OFR2 gives CrMnAs2 (Pmn2_1, orthorhombic) a volume of 15.4 Å³ per atom.

r2SCAN predicts that TlGaO2 (Ima2, orthorhombic) has a volume of 15.7 Å³ per atom.

PBEsol predicts that InAl2BP4 (R3m) (at 16 GPa) has a volume of 16.7 Å³ per atom.

r2SCAN+rVV10 gives La2SnI2 (P-3m1, trigonal) a volume of 40.3 Å³ per atom.

PET-OMAD-S (machine-learned potential) predicts that In5GaN2As4 (Cm, monoclinic) (-1% biaxial strain in the (010) plane) has a volume of 22.3 Å³ per atom.

r2SCAN predicts that Nb2CuSb3 (P-4m2) has a volume of 19.8 Å³ per atom.

r2SCAN+U+rVV10 predicts that KMnIn2Cl5 (Cmc2_1, orthorhombic) has a volume of 27.8 Å³ per atom.

r2SCAN+rVV10 gives Tl2CdZrSe4 (I-42m, tetragonal) a volume of 27.8 Å³ per atom.

PBEsol gives Zr3Rh2PdIn3 (P-62m, hexagonal) a volume of 18.6 Å³ per atom.

LDA gives Zn3Al3Sb2AsSe3 (Cm, monoclinic) a volume of 24.1 Å³ per atom.

PBEsol predicts that Cs2UO2I4 (C2/m, monoclinic) has a volume of 38.5 Å³ per atom.

r2SCAN+D3(BJ)-ATM gives V2Al (Cmcm) a volume of 13.7 Å³ per atom.

SevenNet-0 (machine-learned potential) predicts that In3Al2N2As3 (R3m) (+1.2% biaxial strain in the (0001) plane) has a volume of 21.7 Å³ per atom.

r2SCAN predicts that NbV4Co (F-43m) has a volume of 14.1 Å³ per atom.

r2SCAN+D3(BJ) predicts that RhCuTe4 (P2/m) has a volume of 24.7 Å³ per atom.

r2SCAN+rVV10 gives CuUCl6 (C2/m, monoclinic) a volume of 24.9 Å³ per atom.